DFT results

According to r2SCAN+rVV10 with HSE06 band edges, the point defect Mn_Mg in Mg₃Te₂Se [Cc] (4a site at x = 0.03, y = 0.42, z = 0.02, growth conditions giving the lowest defect formation energy) (remark: further charges may be stable) has a formation energy (charge -1, Fermi level at VBM) of 3.69 eV.

At the r2SCAN level, AgYPbF₆ [P3̄1c] shows a cell volume per atom of 17.9 Å³/atom.

According to r2SCAN, Cr₂N (dichromium nitride) [P2/c] has a number of electrons in occupied 3d states per Cr atom of 4.7, an occupied Cr 3d band center relative to the Fermi level of -2.42 eV, a number of electrons in occupied 2p states per N atom of 4.2 and an occupied N 2p band center relative to the Fermi level of -5.60 eV.

At the the study of doping limits (r2SCAN, against HSE06's band edges) level, CdBa₂Te₃ [Pnma] shows an n-type doping limit below the CBM of 0.33 eV and an E_F − E_V at the p-type doping limit of -0.26 eV.

According to r2SCAN+rVV10, Bi₃SbTe₆ [R3̄m] has a rate of change of the top mode's frequency with pressure of 2.1 cm-1/GPa, a Grüneisen constant of the highest-frequency vibration of 0.40, a minimum mode Grüneisen parameter for frequencies at or above 50 cm-1 of 0.2 and a B of 28 GPa.

According to r2SCAN, Ni₂Co [P2₁/m] has a heat of formation of 0.01 eV/atom.

According to r2SCAN, GaPd₂SrAs [P4/nmm] has an Im ε_inter at ħω = 3 eV of 5.7 and an Im ε_inter at ħω = 5 eV of 5.4.

At the r2SCAN+rVV10 level, Ti(0001) on NaCl(110) (rock salt structure) (remark: this method failed a lab check: a work of adhesion's change between two substrates) shows an ideal work of separation of 0.890 J/m2, a work of adhesion (limited to the metal's work of cohesion) of 0.893 J/m2 and a wetting angle θ of 129 °.

According to r2SCAN, RhZnTeO₆ [P3̄1c] has a magnetization of 0.12 T and a P(E_F) of -100 %.

According to r2SCAN, Mo₆VTa [Cmmm] has a nearest-neighbour spacing d(Mo–Mo) of 2.70 Å, a shortest V–Mo distance of 2.70 Å and a shortest Ta–Mo distance of 2.73 Å.

At the phonons at Γ and the response to a field (r2SCAN+rVV10) level, Sr₃Ge₂O₇ [I4/mmm] shows a total (electronic + ionic) dielectric constant passed to AMSET of 16.2 and an effective phonon energy for polar optical scattering of 71 meV.

At the r2SCAN level, Sn₃La₅As [P6₃/mcm] shows an Im ε_inter at ħω = 3 eV of 11 and an Im ε_inter at ħω = 5 eV of 9.2.